Computed values

cubic Fe(110)/chalcopyrite CuAlTe₂(110) stack
functional: r2SCAN+rVV10 with HSE06 band edges
remark: this method failed a lab check: a barrier's change between two metals on one substrate
Schottky barrier height for electrons: 1.14 eV
Schottky barrier height for holes: 0.973 eV

orthorhombic PtGe₂(110)/tetragonal Sr₃SiO₅(100) stack
functional: r2SCAN+rVV10 with HSE06 band edges
remark: this method failed a lab check: a barrier's change between two metals on one substrate
Schottky barrier height for electrons: 2.96 eV
Schottky barrier height for holes: 2.65 eV

RuAl(110) on a paratellurite-structured TeO₂(101) substrate
functional: r2SCAN+rVV10 with HSE06 band edges
Schottky barrier height for electrons: 1.67 eV

hexagonal Zr(0001)/mullite-type Bi₂Al₄O₉(010) stack, fit 4
functional: r2SCAN+rVV10 with HSE06 band edges
remark: this method failed a lab check: a barrier's change between two metals on one substrate
Schottky barrier height for electrons: 0.0314 eV
Schottky barrier height for holes: 3.83 eV